DFT results

AgCl5FSnTl (P1, no. 1) | r²SCAN (remark: doubtful) | hole effective mass (harmonic mean over directions): 6.013 mₑ
Ga3Li3PdPt2Zr3 (Imm2, no. 44) | r2SCAN+D3(BJ)-ATM (remark: doubtful) | hole effective mass (harmonic mean over directions): 0.780 mₑ
AlNbO4 (I-4m2, no. 119) | LAK (remark: doubtful) | hole effective mass (harmonic mean over directions): 3.610 mₑ
HgMg3Se4 (Pmm2, no. 25) | GGA-PBEsol (remark: doubtful) | hole effective mass (harmonic mean over directions): 0.694 mₑ
ClLaO2Pb (I4mm, no. 107) | GGA-PBEsol | hole effective mass (harmonic mean over directions): 1.641 mₑ | VRH shear modulus G: 21.92 GPa | E_VRH: 54.90 GPa | second-order elastic constant C11: 108.0 GPa | second-order elastic constant C12: 46.29 GPa
Br5H2In (P1, no. 1) | rVV10 | hole effective mass (harmonic mean over directions): 1.012 mₑ | VRH shear modulus G: 5.14 GPa | E_VRH: 13.19 GPa | Voigt-Reuss-Hill Poisson ratio ν_VRH: 0.282
Ga2HfMgO6 (R3, no. 146) | r2SCAN+D3(BJ)-ATM (remark: doubtful) | hole effective mass (harmonic mean over directions): 2.330 mₑ
M-fergusonite LuNbO4, -2% strain applied along the [010] axis | r²SCAN (remark: doubtful) | hole effective mass (harmonic mean over directions): 1.874 mₑ
C4H5BrClN3 (P-1, no. 2), at a pressure of 0.5 GPa | LDA (remark: doubtful) | hole effective mass (harmonic mean over directions): 1.491 mₑ
MgHgZnSe3 (P3m1) | r²SCAN | hole effective mass (harmonic mean over directions): 0.249 mₑ
O8SSeTe2 (Cm, no. 8), uniaxially strained by -2.4% along [100], zero transverse strain | GGA-PBEsol (remark: doubtful) | hole effective mass (harmonic mean over directions): 2.590 mₑ
GeS4Si (I-4, no. 82), under biaxial strain of -3% in the (100) plane, other dimensions fixed | HSE (remark: doubtful: two programs disagree under PBEsol) | hole effective mass (harmonic mean over directions): 0.653 mₑ
STe3Zn4 (I-42m, no. 121) | PBEsol+D3 | hole effective mass (harmonic mean over directions): 0.223 mₑ
Ba2Ca2SiGeS8 (Pm) | r2SCAN+D3(BJ)-ATM | hole effective mass (harmonic mean over directions): 0.819 mₑ | highest Gamma-point phonon wavenumber of the calculated cell: 556.0 cm-1
CsRbPb2Br6 (Pmn21) | r2SCAN-L | hole effective mass (harmonic mean over directions): 1.663 mₑ
InSb2Se (P-1, no. 2) | r²SCAN | hole effective mass (harmonic mean over directions): 0.271 mₑ
C16H4F6N2S2 (P-1, no. 2) | HSE06+D3 (remark: doubtful) | hole effective mass (harmonic mean over directions): 6.646 mₑ
As6Ge3Mg4P2Si (P1, no. 1), +1.5% strain applied along the [001] axis | r²SCAN | hole effective mass (harmonic mean over directions): 0.246 mₑ | strain energy: 1.199 meV atom⁻¹ | stress along the uniaxial loading direction (positive for tension): 1.097 GPa
C18H10Cl2O2S2 (P-1, no. 2), +1.5% strain applied along the [100] axis | r²SCAN | hole effective mass (harmonic mean over directions): 5.072 mₑ
Mg3Pb4S3Se4 (R3m, no. 160) | r²SCAN | hole effective mass (harmonic mean over directions): 0.265 mₑ
Al2SSeTe (Cc, no. 9) | GGA-PBEsol (remark: doubtful) | hole effective mass (harmonic mean over directions): 1.280 mₑ
HgZnS2 (P3m1) | LDA | hole effective mass (harmonic mean over directions): 0.174 mₑ | VRH shear modulus G: 23.67 GPa | E_VRH: 64.07 GPa | second-order elastic constant C11: 97.86 GPa | second-order elastic constant C12: 55.39 GPa
In2GaBAs4 (Pmm2) | r2SCAN+D4 (remark: doubtful: the gap is so narrow that the bands may be inverted) | hole effective mass (harmonic mean over directions): 0.051 mₑ
BiCa2O6Ta (Fm-3m, no. 225) | MGGAC | hole effective mass (harmonic mean over directions): 0.352 mₑ